Calculated properties

Within PBEsol, Al4AgNiMn2 in Pmmm (remark: another spin order may be lower) is found to have a total spin moment per formula unit of 3.99 μB.